Simulation summary

r2SCAN predicts that B1 tantalum carbide has a volume of the unit cell of 88.86 Å³ and a number of formula units Z of 4. N12 predicts that A15 Mo3Sn [Pm-3n] has a volume of the unit cell (Z = 2) of 130.6 Å³ and a volume per atom of 16.33 Å³. r2SCAN predicts that Ni6CuGe [Fm-3m] has a volume of the unit cell of 348.5 Å³ and a number of atoms in the cell of 32. r²SCAN+rVV10 predicts that Pd3Pt4Al [I4/mmm] has a volume of the unit cell (Z = 2) of 234.7 Å³ and a volume per atom of 14.67 Å³.